TaMn2B4 (space group Immm)
functional: DFT (PBEsol)
cell volume: 120.4 Å³
number of formula units Z: 2
volume per atom: 8.599 Å³

GaAl4Zn3 (space group R-3m)
functional: DFT (r2SCAN)
unit-cell volume (hexagonal axes): 373.1 Å³
number of atoms in the cell: 24
volume per atom: 15.55 Å³

In3Ni2Ag4Au3 (space group P3m1)
functional: DFT (PBEsol)
volume of the conventional unit cell: 204.6 Å³
number of formula units Z: 1

CaBaAs2 (space group P-6m2)
functional: SG4
volume of the unit cell: 121.4 Å³
number of formula units Z: 1
volume per atom: 30.35 Å³

SnGa2MgAs4 (space group I-42m)
functional: TM
unit cell volume: 395.8 Å³
number of atoms in the cell: 16

VNiCs2Cl6 (space group Fm-3m)
functional: r²SCAN+rVV10
unit cell volume (40 atoms): 976.8 Å³

PaCs2F7 (space group C2/c)
functional: DFT (r2SCAN)
cell volume V: 738.0 Å³
number of formula units Z: 4

GaP (space group P42/mnm)
functional: DFT (r2SCAN)
volume of the unit cell: 170.9 Å³
number of atoms in the cell: 8

TiTa4NbGe3 (space group R3)
functional: PET-OMat-S (machine-learned potential)
cell volume (hexagonal axes): 492.1 Å³
number of formula units Z: 3

SCl3F (space group I-42m)
functional: r²SCAN+D4
cell volume (40 atoms): 1007 Å³
volume per atom: 25.18 Å³

V2Nb2N5 (space group Cm)
functional: DFT (PBEsol)
cell volume (18 atoms): 181.0 Å³

ilmenite-type TlSbO3 (space group R-3)
functional: HSE06+D3
unit cell volume (hexagonal axes): 512.1 Å³
number of formula units Z: 6